DFT results

| Compound | Space group | Case | Theory | Lowest zone-center optical phonon frequency (negative if imaginary) [cm^-1] |
|---|---|---|---|---|
| Ge₃Si₃C₂ | Pmm2 | pressurized to 3 GPa | DFT-PBEsol | 77.06 |